Within GFN1-xTB (tight binding), ordered Sn0.6Ge0.2Si0.2 (R3m) is found to have a unit-cell volume (hexagonal axes) of 871.9 Å³, a number of atoms in the cell of 30 and a volume per atom of 29.06 Å³.
Within DFT-r2SCAN, B3 Ir2 (P6_3/mmc) is found to have a unit-cell volume of 101.6 Å³ and a number of atoms in the cell of 10.
gamma-Ge3N4 (Fd-3m) was studied in SevenNet-0+D3(BJ) (machine-learned potential), where its cell volume equals 563.8 Å³ and its number of atoms in the cell equals 56.
NaCl-type BaSe was studied in DFT-r2SCAN, where its unit cell volume equals 293.7 Å³ and its number of formula units Z equals 4.
Within DFT-r2SCAN, Ag1 S3 Sr1 Y1 (C2/m) is found to have a unit cell volume (24 atoms) of 559.4 Å³ and a volume per atom of 23.31 Å³.
Within DFT-r2SCAN, Ba1 Se6 Sn1 Y2 (Pnma) is found to have a volume of the conventional unit cell (80 atoms) of 2352 Å³.
WNbAlC (P-3m1) was studied in DFT-PBEsol, where its unit cell volume equals 109.5 Å³ and its number of formula units Z equals 2.
F7 Fe2 Rb1 (Cm) was studied in r2SCAN+U, where its volume of the conventional unit cell equals 504.8 Å³ and its number of formula units Z equals 4.
Co9 Cu1 Ta1 W1 (R3m) was studied in DFT-r2SCAN, where its unit cell volume (hexagonal axes) equals 414.2 Å³ and its number of atoms in the cell equals 36.
B2 Be1 Ir2 (I4/mmm) was studied in DFT-r2SCAN, where its unit cell volume equals 108.8 Å³ and its number of atoms in the cell equals 10.
As4 Be1 Mg1 Pb2 (I-4) was studied in DFT-r2SCAN, where its cell volume V equals 418.1 Å³ and its number of atoms in the cell equals 16.
Within DFT-r2SCAN, As7 Nd2 Ni12 (P-6) is found to have a conventional cell volume of 291.9 Å³, a number of formula units Z of 1 and a volume per atom of 13.90 Å³.
Within DFT-r2SCAN, PbY2ZrO6 (C2) is found to have a conventional cell volume (20 atoms) of 283.8 Å³.
Within PET-OMat-S (machine-learned potential), Cu1 Ir2 Sc3 (Cmmm) is found to have a volume of the conventional unit cell (Z = 2) of 203.8 Å³.
rock-salt ZnTe was studied in DFT-HSE06, where its conventional cell volume equals 188.7 Å³ and its number of atoms in the cell equals 8.
Ac1 Al2 O6 Y1 (R32) was studied in DFT-r2SCAN, where its volume of the conventional unit cell (hexagonal axes, Z = 3) equals 326.7 Å³.
Within DFT-PBE, L1₁-ordered PtCu is found to have a unit cell volume (hexagonal axes) of 83.58 Å³, a number of formula units Z of 3 and a volume per atom of 13.93 Å³.
Ba1 Ca6 (R-3) was studied in MACE-MPA-0 (machine-learned potential), where its unit cell volume (hexagonal axes) equals 936.0 Å³ and its number of atoms in the cell equals 21.
Within r2SCAN+rVV10, Au1 Ba2 F3 Mn1 Te2 (P-3m1) is found to have a unit cell volume of 455.6 Å³, a number of atoms in the cell of 18 and a volume per atom of 25.31 Å³.
Within PET-MAD-S 1.6 (machine-learned potential), Bi3 Ge4 Sc1 Te10 (Pm) is found to have a conventional cell volume of 586.1 Å³ and a number of formula units Z of 1.
Cu4 Ni1 Y1 (P-6m2) was studied in DFT-r2SCAN, where its cell volume (Z = 1) equals 85.14 Å³ and its volume per atom equals 14.19 Å³.
Within DFT-r2SCAN, orthorhombic CaCl2 (Pnnm) is found to have a conventional cell volume of 168.5 Å³, a number of formula units Z of 2 and a volume per atom of 28.09 Å³.
Within r2SCAN+D4, H1 O2 Sb1 (Cmc2_1) is found to have a unit cell volume of 233.1 Å³, a number of atoms in the cell of 16 and a volume per atom of 14.57 Å³.
Within DFT-PBEsol, Fe5 In4 Mn1 (P4/mmm) is found to have a volume of the unit cell (Z = 1) of 145.2 Å³.